First-principles data

* N3 Sr1 W1 [P1]: r²SCAN+rVV10 unit cell volume 141.6 Å³, number of formula units Z 2, volume per atom 14.16 Å³
* Cs1 I1 N3 Rb1 [P42_12]: optB88-vdW unit-cell volume 334.2 Å³, number of formula units Z 2, volume per atom 27.85 Å³
* BaSrCa2S8 [P2]: optB88-vdW cell volume 304.8 Å³, number of formula units Z 1
* B1 In1 N1 Sb1 [Cm]: DFT (LDA) volume of the unit cell (8 atoms) 140.0 Å³, volume per atom 17.50 Å³